At the DFT (r2SCAN) level, Al8W2V [C2/m, monoclinic] shows a bulk modulus of 142 GPa.
According to DD-PBE0, Ca9Te2SeC9 [P-62m, hexagonal] has a computed smallest direct gap of 2.247 eV.
According to DFT (r2SCAN), LaAsP4 [P21/m, monoclinic] (evaluated at temperature T = 300 K) has a median free path (heat carriers) of 53 nm, a median speed (heat carriers) of 2.5 km/s and a median lifetime (heat carriers) of 17 ps.
According to DFT (r2SCAN), NaTcO5P [C2/c, monoclinic] has an electron mass (at 2° from the normal to the bc plane) of 5.8 m_e, an electron mass (along b) of 7.8 m_e and an electron mass (at 2° from c) of 33 m_e.